{"formula": "BaLa2Ir", "sg": "R-3m", "case": "-0.5% biaxial strain in the (0001) plane", "xc": "AM05", "calculated band gap [eV]": 0.0}
{"formula": "Rh6CaSbAs3", "sg": "P-6m2", "xc": "r²SCAN", "interband ε2 (3 eV)": 13, "interband ε2 (5 eV)": 7.5}